Calculated properties

Compound  Space group  Functional  Result
3R-molybdenum disulphide  -  PBE+D3(BJ)  volume of the conventional unit cell (hexagonal axes, Z = 3) 154.4 Å³
Lu<sub>6</sub>Al<sub>2</sub>N  Fm-3m  DFT (PBEsol)  volume of the conventional unit cell 775.3 Å³; number of atoms in the cell 36; volume per atom 21.54 Å³
MgCdF<sub>4</sub>  Cmmm  DFT (PBEsol)  volume of the conventional unit cell 157.0 Å³; number of formula units Z 2
Nb5Ga3  I4/mcm  DFT (PBEsol)  volume of the conventional unit cell 526.4 Å³; number of formula units Z 4; volume per atom 16.45 Å³
NbOBr<sub>2</sub>I  C2  rev-vdW-DF2  volume of the conventional unit cell (Z = 4) 550.9 Å³; volume per atom 27.54 Å³
HfTiN<sub>2</sub>  R-3m  PET-OMat-S (machine-learned potential)  volume of the conventional unit cell (hexagonal axes, 12 atoms) 128.6 Å³
InBPAs  Ima2  DFT-LDA  volume of the conventional unit cell 588.1 Å³; number of atoms in the cell 32
Lu<sub>4</sub>Ga<sub>2</sub>O<sub>9</sub>  P2<sub>1</sub>/c  HSE06 hybrid DFT  volume of the conventional unit cell 805.2 Å³; number of formula units Z 4
Na<sub>2</sub>ThSb<sub>2</sub>  P-3m1  r2SCAN meta-GGA  volume of the conventional unit cell 158.7 Å³; number of atoms in the cell 5; volume per atom 31.75 Å³
Mn<sub>3</sub>SnC  Pm-3m  DFT (PBEsol)  volume of the conventional unit cell (Z = 1) 56.70 Å³
Ba<sub>10</sub>O(PO<sub>4</sub>)<sub>6</sub>  P-6  r2SCAN meta-GGA  volume of the conventional unit cell (41 atoms) 699.1 Å³; volume per atom 17.05 Å³
Mg<sub>5</sub>Y  P4/mmm  HSE06 hybrid DFT  volume of the conventional unit cell (Z = 1) 146.2 Å³
Nb<sub>11</sub>Ru  Immm  r2SCAN meta-GGA  volume of the conventional unit cell 421.2 Å³; number of formula units Z 2
Ga7P3N2Sb2  R3m  PET-OMat-S (machine-learned potential)  volume of the conventional unit cell (hexagonal axes) 853.2 Å³; number of formula units Z 3
Fe<sub>2</sub>CoZn  P4mm  HSE06 hybrid DFT  volume of the conventional unit cell (4 atoms) 49.79 Å³
lutetium hafnate (Lu<sub>2</sub>Hf<sub>2</sub>O<sub>7</sub>)  P1  HSE06 hybrid DFT  volume of the conventional unit cell (Z = 2) 273.0 Å³; volume per atom 12.41 Å³
ScZrGeTe  R3m  r2SCAN meta-GGA  volume of the conventional unit cell (hexagonal axes, 12 atoms) 277.2 Å³
AlGaSb<sub>2</sub>  P3m1  MACE-MPA-0 (machine-learned potential)  volume of the conventional unit cell 119.4 Å³; number of atoms in the cell 4
Sr<sub>3</sub>TiSnO<sub>7</sub>  I4mm  r²SCAN+rVV10  volume of the conventional unit cell 323.0 Å³; number of formula units Z 2
ScInN2  R-3m  DFT (PBEsol)  volume of the conventional unit cell (hexagonal axes) 141.8 Å³; number of atoms in the cell 12
Y<sub>3</sub>Pt<sub>2</sub>Au  Cmmm  r2SCAN meta-GGA  volume of the conventional unit cell 260.8 Å³; number of formula units Z 2; volume per atom 21.73 Å³
Al<sub>4</sub>N<sub>3</sub>P  Cm  SOGGA11  volume of the conventional unit cell 199.8 Å³; number of atoms in the cell 16
Y<sub>5</sub>Sn<sub>4</sub>  Pnma  r2SCAN meta-GGA  volume of the conventional unit cell (Z = 4) 1023 Å³; volume per atom 28.42 Å³
Ba2ZrTiO6  P4mm  DFT (PBE)  volume of the conventional unit cell 142.3 Å³; number of formula units Z 1; volume per atom 14.23 Å³